First-principles data

Mn2FeB2 in P4/mbm by r²SCAN -> worst-axis ρ0λ 12.8 ×10⁻¹⁶ Ω m², spin polarization of the current 5 %